First-principles data

compound; symmetry; system; method; result
Sr₂NiH₆; Cmce, no. 64; -; DFT-r2SCAN; "ΔE_hull 0.0 meV atom⁻¹; atomization energy per atom 3.01 eV atom⁻¹; density ρ 3.95 g cm⁻³"
BaPdSi₂; Pmmn, no. 59; -; phonons alone in r2SCAN, at 300 K; "r2SCAN electron mean free path at 300 K, including any spin-orbit correction 7.9 nm; phonon contribution to the electrical resistivity at 300 K 27.37 micro-ohm cm"
ZrWS₂Te₂; P3m1, no. 156; -; rVV10; lowest q = 0 optical phonon frequency ν_opt (minus sign if imaginary) 20.32 cm^-1
Mo₀.₂₃₃V₀.₇₆₇B; Cmcm, no. 63; chemically disordered alloy; DFT-r2SCAN; heat of formation -0.83 eV atom⁻¹
Hf₂Ta₃V₂C₇; R3m, no. 160; phosphorus on the carbon site (P_C) (site 3 of 7), 14.3% P; PBEsol+DMFT; "maximum long-time d-shell magnetic moment in the paramagnetic phase 0.341 μB; max. d-shell μ_inst 1.831 μB"
CaLa₂Sb₂; P4/mbm, no. 127; -; r2SCAN+rVV10; "mean Bader basin volume V_Bader of Ca 17.3 Å^3; mean Bader basin volume V_Bader of La 26.8 Å^3; mean Bader basin volume V_Bader of Sb 42.0 Å^3"
MnGeTeO6; P312; -; r2SCAN+U; Curie–Weiss temperature -21 K
cubic CuTi₂S₄; -; -; DFT-r2SCAN; "reflectivity (450 nm) 32 %; reflectivity (550 nm) 41 %; reflectivity (633 nm) 35 %; reflectivity (650 nm) 35 %"
C₅H₅NO₂; P2₁2₁2₁, no. 19; -; r2SCAN+rVV10 shifted to the HSE06 gap; "refractive index at 589 nm for light polarized along a 1.75; n_b(589 nm) 1.94; c-axis refractive index at 589 nm 1.66"
YScRuSi2; I-4m2; -; DFT-r2SCAN; "occupation n_4d per Y atom 2.1; centroid of the occupied Y 4d PDOS (E_F = 0) -2.45 eV; occupation n_3d per Sc atom 1.9; centroid of the occupied Sc 3d PDOS (E_F = 0) -2.23 eV; occupation n_4d per Ru atom 7.5; centroid of the occupied Ru 4d PDOS (E_F = 0) -2.19 eV"
Mg₅Pd₄Al; P4/mmm, no. 123; -; DFT-r2SCAN; "ε_2^inter(3 eV) 7.7; ε_2^inter(5 eV) 3.6"
MnCu₂NiTe₄; P-42m, no. 111; -; PBEsol+DMFT; "maximum long-time d-shell magnetic moment in the paramagnetic phase 3.399 μB; max. d-shell μ_inst 3.620 μB"